First-principles data

We ran AMSET without the carriers' screening of phonons (r2SCAN's bands fitted to HSE06's, with spin-orbit coupling) on Pb2SeS (No. 166) and found that its relative contribution of polar optical phonons to hole scattering in the pure crystal at 900 K is 97 %, its AMSET p-type PF_best/PF_worst at 900 K and the optimal doping for the best axis is 1.0, its AMSET best-axis power factor S²σ at optimal hole doping at 900 K is 19.7 μW/(cm K²), its electrical conductivity σ computed with AMSET for 10¹⁹ cm⁻³ hole doping at 900 K is 125 S/cm and its hole mobility at p = 10¹⁹ cm⁻³ and 900 K (AMSET) is 62 cm² V⁻¹ s⁻¹.